Computed values

Within r2SCAN meta-GGA, cubic SnCoLa<sub>3</sub> (No. 221) is found to have a cell volume (Z = 1) of 147.5 Å³ and a volume per atom of 29.50 Å³.

Within r²SCAN+rVV10, triclinic C<sub>8</sub>H<sub>20</sub>N<sub>2</sub>O<sub>4</sub> (No. 2) is found to have a unit cell volume (68 atoms) of 542.0 Å³ and a volume per atom of 7.970 Å³.

tetragonal InNbTi (No. 107) was studied in DFT (PBEsol), where its cell volume V equals 109.9 Å³ and its number of atoms in the cell equals 6.

Within PET-OMAD-S+D3(BJ) (machine-learned potential), monoclinic ZrHf<sub>2</sub>SSe<sub>5</sub> (No. 8) is found to have a volume of the unit cell of 399.4 Å³ and a number of formula units Z of 2.